crystal  space group  case  theory  result
tetragonal Pt4ScSn3Sr2  No. 115  -  r2SCAN meta-GGA  density 9.76 g/cm³
tetragonal HfRa  No. 129  -  r2SCAN+D4  formation energy 0.6 eV per atom
orthorhombic Hf5In6Zr  No. 71  -  r2SCAN meta-GGA  resistivity times mean free path along worst axis 16.8 ×10⁻¹⁶ Ω m²
orthorhombic AlCuTa  No. 74  -  HSEsol  density of states within about 0.4 eV of the Fermi level 0.394 states/eV per atom
orthorhombic As2SeY3  No. 71  -  r2SCAN meta-GGA  formation energy -2.0 eV per atom
cubic Pd3PtSi8  No. 221  -  AM05  density of states within about 0.4 eV of the Fermi level 0.307 states/eV per atom
tetragonal Ag3FeSc4  No. 123  -  r2SCAN meta-GGA  states at the Fermi level per eV per atom of its element (Sc 3d) 0.85; states at the Fermi level per eV per atom of its element (Fe 3d) 1.57; states at the Fermi level per eV per atom of its element (Ag 4d) 0.066
TiRu2RhAl2  P4mm  -  PET-OMat-S (machine-learned potential)  volume 14 Å³ per atom
InAl2GaAsBi3  Pm  at 1 GPa  DFT-LDA  volume 29 Å³ per atom
monoclinic O6Se2Ti  No. 14  -  HSE06 hybrid DFT  calculated band gap 4.0 eV
cubic F12Mg3MnRb4  No. 229  -  r2SCAN+U  mean electron effective mass 0.51 electron masses
Pm-3m Sr3SnO(110) on Im-3m Ir3Ge7(110)  -  -  r2SCAN+rVV10  work of separation 1.70 J/m²; shortest distance across 2.84 Å; contact potential -2.86 eV
monoclinic Cu4MnS7Si2  No. 5  -  r2SCAN meta-GGA  elastic constant (C44) 45.7 GPa; elastic constant (C55) 29.4 GPa; elastic constant (C66) 48.1 GPa; elastic constant (C15) -13.0 GPa; elastic constant (C25) -3.3 GPa; elastic constant (C35) 9.6 GPa
rhombohedral Cr3FeTi2  No. 166  -  r2SCAN meta-GGA  quadrupole coupling size (Cr) 9.03 MHz; highest NQR line (Cr) 4.53 MHz; field gradient Vzz (Fe) -4.25 ×10²¹ V/m²; field gradient's asymmetry (Fe) 0.38
tetragonal MoTa2W2  No. 107  uniaxial [100] strain of +3%  DFT (PBEsol)  volume 16 Å³ per atom
monoclinic ErNa3O8V2  No. 14  -  r2SCAN meta-GGA  hole mass (at 8° from a) 4.1 m_e; hole mass (along b) 14 m_e; hole mass (at 8° from the normal to the ab plane) 16 m_e
tetragonal Br2GdLaO2  No. 99  -  r2SCAN+rVV10  nearest neighbours (Gd–O) 2.29 Å; nearest neighbours (La–O) 2.37 Å; nearest neighbours (La–Br) 3.23 Å; nearest neighbours (Gd–Br) 3.24 Å
monoclinic Mg3STe2  No. 9  (001)-plane biaxial strain: -0.75%  r2SCAN meta-GGA  lattice constant a 7.519 Å; lattice constant b 13.06 Å; lattice constant c 7.574 Å; density 3.401 g/cm³; mean distance to the nearest neighbour 2.568 Å; shortest distance from Mg to its first shell of neighbours 2.465 Å
triclinic AgCrF6  No. 2  -  r2SCAN+U  nearest neighbours (Cr–F) 1.78 Å; nearest neighbours (Ag–F) 2.10 Å
orthorhombic bismuth indate (BiInO3)  No. 54  -  r2SCAN meta-GGA  electron density of states mass 0.34 m_e; effective density of conduction states at 300 K 4.9e+18 per cm³; distance to the next conduction band 1.57 eV; hole mass 2.2 m_e; hole density of states mass 3.2 m_e; effective density of valence states at 300 K 1.4e+20 per cm³
orthorhombic Cr2Pd3Pt3  No. 47  -  r2SCAN meta-GGA  nearest neighbours (Cr–Pt) 2.75 Å; nearest neighbours (Pd–Pd) 2.75 Å; nearest neighbours (Pd–Pt) 2.75 Å; nearest neighbours (Pt–Pt) 2.75 Å
rhombohedral ISbSr2  No. 166  -  HSE06 hybrid DFT  calculated least direct gap 2.01 eV
BiZrO4  P-1  (001) surface, ending in O over BiO  r2SCAN meta-GGA  calculated gap at face 1.07 eV
hexagonal CuNb4S8  No. 194  -  r2SCAN meta-GGA  permittivity at 633 nm (ε1) 11; permittivity at 633 nm (ε2) 2.1